YRuCu [Cmcm]; r2SCAN meta-GGA; mean Bader charge (Y): 1.59 e; mean Bader charge (Ru): -0.93 e; mean Bader charge (Cu): -0.67 e
RhIrBi6 [C2/m]; r2SCAN+rVV10; mean Bader charge (Rh): -0.55 e; mean Bader charge (Ir): -0.80 e; mean Bader charge (Bi): 0.23 e
NiAsO3 [P1]; r2SCAN+U; mean Bader charge (Ni): 1.37 e; mean Bader charge (As): 2.31 e; mean Bader charge (O): -1.23 e
C10H10N4PtS4 [P-1]; r2SCAN+rVV10; mean Bader charge (Pt): 0.32 e; mean Bader charge (C): 0.37 e; mean Bader charge (N): -1.28 e; mean Bader charge (H): 0.08 e; mean Bader charge (S): 0.09 e